Computed values

MACE-MPA-0 (machine-learned potential) gives AlGaNbTi (space group Pmmm) a cell volume of 64.46 Å³, a number of formula units Z of 1 and a volume per atom of 16.11 Å³.
r2SCAN predicts that Ni6RuPt5 (space group Pmmm) has a volume of the unit cell of 156.5 Å³, a number of atoms in the cell of 12 and a volume per atom of 13.04 Å³.
PET-MAD-S 1.6 (machine-learned potential) predicts that CSi (space group Imm2) has a cell volume (8 atoms) of 89.83 Å³.
HISS gives ScMo5 (space group C2/m) a volume of the conventional unit cell of 192.2 Å³, a number of atoms in the cell of 12 and a volume per atom of 16.01 Å³.
PBEsol gives C3VZr2 (space group P4/mmm) a volume of the unit cell (Z = 2) of 137.9 Å³ and a volume per atom of 11.49 Å³.
r²SCAN+rVV10 gives LuNaTe2 (space group P-3m1) a unit cell volume (4 atoms) of 120.8 Å³.
r2SCAN predicts that CaHf4Zn5 (space group P4/mmm) has a volume of the unit cell (Z = 1) of 186.5 Å³.
r2SCAN predicts that Fe8MnSb7Ta7Te (space group F-43m) has a volume of the conventional unit cell (Z = 4) of 1655 Å³.
HSE06 predicts that Ag2CdSiTeS3 (space group Cm) has a volume of the unit cell of 392.3 Å³, a number of atoms in the cell of 16 and a volume per atom of 24.52 Å³.
HSE06 gives Na2ZnSiSe2S2 (space group C2) (remark: doubtful: it relaxed to a cell whose proportions differ from the given one's by over 8%) a volume of the unit cell of 385.3 Å³, a number of formula units Z of 2 and a volume per atom of 24.08 Å³.
HSEsol predicts that Co3Ni2Pt3 (space group Fmmm) has a cell volume (32 atoms) of 413.6 Å³ and a volume per atom of 12.92 Å³.
r²SCAN+rVV10 predicts that Hf5Pt2Cu3In3Sn2 (space group P63mc) has a volume of the unit cell (Z = 2) of 569.4 Å³ and a volume per atom of 18.98 Å³.
MACE-MPA-0 (machine-learned potential) gives Ba2Mg4NiPt (space group Pm) a conventional cell volume of 646.0 Å³ and a number of formula units Z of 3.
r2SCAN gives Ga2N (space group R-3m) a cell volume (hexagonal axes, 18 atoms) of 255.4 Å³.
r2SCAN predicts that BaPbLaI7 (space group C2/m) has a cell volume of 2744 Å³ and a number of atoms in the cell of 40.
r2SCAN predicts that BaO6Ru3 (space group Cmcm) has a volume of the conventional unit cell (Z = 4) of 576.8 Å³ and a volume per atom of 14.42 Å³.
r2SCAN predicts that Na6Nb3O28P6Sb (space group P1) has a volume of the unit cell (Z = 1) of 560.6 Å³.
r²SCAN+D3(BJ) predicts that Se2V (space group Cmcm) has a conventional cell volume of 244.7 Å³ and a number of atoms in the cell of 12.
PBEsol gives ordered Na0.5Li1.5SrSe2 (space group Cm) a conventional cell volume of 476.2 Å³ and a number of atoms in the cell of 20.
PET-OMat-S (machine-learned potential) predicts that Fe2O9RuSr3 (space group P-3m1) has a unit cell volume (Z = 1) of 186.3 Å³.
MACE-MPA-0 (machine-learned potential) predicts that B2 AgMg (space group Pm-3m) has a unit cell volume (Z = 1) of 36.99 Å³.
r²SCAN+rVV10 predicts that Li5Os6Ti7 (space group P4/mmm) has a unit cell volume of 292.9 Å³, a number of formula units Z of 1 and a volume per atom of 16.27 Å³.
r2SCAN predicts that AlCo3Na2Ni2O12 (space group P31m) has a unit cell volume of 202.8 Å³, a number of atoms in the cell of 20 and a volume per atom of 10.14 Å³.
PET-OMat-S (machine-learned potential) gives Ga2O4Zn spinel a volume of the conventional unit cell (56 atoms) of 606.3 Å³ and a volume per atom of 10.83 Å³.
MACE-MPA-0+D3(BJ) (machine-learned potential) gives AgInSeTe (space group Cc) a unit cell volume (16 atoms) of 488.4 Å³.
r2SCAN predicts that Hg2Pb6SSe6Te (space group I4mm) has a unit cell volume of 913.4 Å³, a number of formula units Z of 2 and a volume per atom of 28.54 Å³.
r2SCAN predicts that AuGeLu (space group P63mc) has a cell volume (6 atoms) of 119.6 Å³.
AM05 gives Ag6BiSbSe6 (space group R3) a volume of the conventional unit cell (hexagonal axes, 42 atoms) of 983.5 Å³.
r2SCAN gives AgCa2In (space group Fm-3m) a unit cell volume (16 atoms) of 428.5 Å³.
r2SCAN gives ScRe2B4 (space group Immm) a conventional cell volume of 137.9 Å³, a number of formula units Z of 2 and a volume per atom of 9.850 Å³.
PBEsol predicts that HfZr3N4 (space group Pm-3m) has a conventional cell volume (8 atoms) of 93.55 Å³ and a volume per atom of 11.69 Å³.
PBEsol gives Al2O4Sr (space group Pnma) a volume of the conventional unit cell of 283.1 Å³, a number of atoms in the cell of 28 and a volume per atom of 10.11 Å³.